DFT results

| crystal | symmetry | theory | remark | result |
|---|---|---|---|---|
| tetragonal Zn$_{2}$PCl | I-42d | mBEEF | - | cell volume V (16 atoms) 362.3 Å³ |
| monoclinic Na$_{3}$TiCo$_{2}$O$_{6}$ | C2/m | r2SCAN meta-GGA | - | cell volume V (24 atoms) 248.3 Å³; volume per atom 10.35 Å³ |
| cubic BaPbAlTaO$_{6}$ | F-43m | revPBE | - | cell volume V 516.2 Å³; number of atoms in the cell 40 |
| monoclinic cobalt(II) chloride | C2/m | rVV10 | - | cell volume V 125.0 Å³; number of atoms in the cell 6; volume per atom 20.84 Å³ |
| MgTiAu4 | P4/mmm | PET-OMAD-S (machine-learned potential) | - | cell volume V 100.3 Å³; number of formula units Z 1 |
| orthorhombic MgCd$_{3}$Te$_{4}$ | Fmm2 | r2SCAN meta-GGA | - | cell volume V (32 atoms) 1115 Å³ |
| orthorhombic Hf$_{3}$ZrS$_{8}$ | Immm | GGA-PBE | - | cell volume V 550.5 Å³; number of atoms in the cell 24 |
| Y3Au3Ag3Al2Ga | Imm2 | r2SCAN meta-GGA | - | cell volume V (24 atoms) 469.7 Å³; volume per atom 19.57 Å³ |
| orthorhombic Cr$_{3}$Ni$_{5}$ | Cmmm | optPBE-vdW | doubtful | cell volume V (16 atoms) 182.2 Å³ |
| rhombohedral Al$_{2}$B$_{3}$P$_{4}$Sb | R3m | r²SCAN+SOC | - | cell volume V (hexagonal axes) 493.6 Å³; number of formula units Z 3 |
| trigonal Ba$_{3}$GaPu$_{2}$O$_{9}$ | P-3m1 | r2SCAN meta-GGA | - | cell volume V 226.8 Å³; number of formula units Z 1 |
| tetragonal Ni$_{3}$Fe | P4/nmm | r2SCAN meta-GGA | - | cell volume V (Z = 2) 86.72 Å³ |
| hcp lutetium | - | vdW-DF-cx | - | cell volume V (2 atoms) 55.10 Å³ |
| orthorhombic K$_{5}$H$_{4}$F | Immm | PBEsol+D3 | - | cell volume V (20 atoms) 413.9 Å³; volume per atom 20.70 Å³ |
| hexagonal CdYZn$_{4}$ | P6/mmm | HISS | - | cell volume V (Z = 1) 112.2 Å³ |
| orthorhombic titanium orthosilicate | Pnc2 | GGA-PBEsol | - | cell volume V (Z = 2) 106.4 Å³ |
| PdSiS4 | C2/m | optB86b-vdW | - | cell volume V 221.8 Å³; number of atoms in the cell 12 |
| orthorhombic Y$_{2}$RhCdAl$_{4}$ | Amm2 | r2SCAN meta-GGA | - | cell volume V 312.7 Å³; number of formula units Z 2 |
| monoclinic Sr$_{2}$(O$_{2}$)F$_{2}$ | C2/m | HSE06+D3 | - | cell volume V 181.4 Å³; number of formula units Z 2 |
| monoclinic Cu$_{2}$Be$_{13}$Te$_{14}$ | Pm | r2SCAN meta-GGA | - | cell volume V (Z = 1) 648.7 Å³ |
| orthorhombic BaGa$_{2}$ | Imma | r2SCAN meta-GGA | - | cell volume V 310.0 Å³; number of atoms in the cell 12 |
| HfZr2Pt2NiAl3 | Amm2 | r2SCAN meta-GGA | - | cell volume V 305.9 Å³; number of formula units Z 2 |
| monoclinic TlSeS | P2$_{1}$/c | PET-MAD-S 1.6 (machine-learned potential) | - | cell volume V (Z = 4) 352.0 Å³ |
| antifluorite rubidium selenide | - | revTPSS | - | cell volume V (Z = 4) 531.5 Å³ |